{"formula": "Zr3Ru", "sg": "P4/mmm", "xc": "DFT (r2SCAN)", "interband ε2 (3 eV)": 17, "interband ε2 (5 eV)": 10}
{"formula": "HfTiMnRh", "sg": "F-43m", "xc": "DFT (r2SCAN)", "interband ε2 (0.5 eV)": 62, "interband ε2 (0.75 eV)": 40, "interband ε2 (1 eV)": 31, "interband ε2 (1.25 eV)": 32, "interband ε2 (1.5 eV)": 35, "interband ε2 (2 eV)": 32}
{"formula": "Sc5Mg2Rh2Pd", "sg": "P4/mbm", "xc": "DFT (r2SCAN)", "interband ε2 (0.5 eV)": 72, "interband ε2 (0.75 eV)": 47, "interband ε2 (1 eV)": 36, "interband ε2 (1.25 eV)": 27, "interband ε2 (1.5 eV)": 22, "interband ε2 (2 eV)": 15}
{"formula": "BaTl2", "sg": "P6_3/mmc", "xc": "DFT (r2SCAN)", "interband ε2 (3 eV)": 13, "interband ε2 (5 eV)": 3.9}
{"formula": "NiIr3", "sg": "C2/m", "xc": "DFT (r2SCAN)", "interband ε2 (3 eV)": 19, "interband ε2 (5 eV)": 6.7}
{"formula": "Sc4AuZnGa2", "sg": "R-3m", "xc": "DFT (r2SCAN)", "interband ε2 (3 eV)": 14, "interband ε2 (5 eV)": 7.7}
{"formula": "BaMg2AgAu", "sg": "I4mm", "xc": "DFT (r2SCAN)", "interband ε2 (0.5 eV)": 65, "interband ε2 (0.75 eV)": 60, "interband ε2 (1 eV)": 50, "interband ε2 (1.25 eV)": 29, "interband ε2 (1.5 eV)": 19, "interband ε2 (2 eV)": 10}
{"formula": "PdPtAg2", "sg": "R3m", "xc": "DFT (r2SCAN)", "interband ε2 (3 eV)": 11, "interband ε2 (5 eV)": 5.0}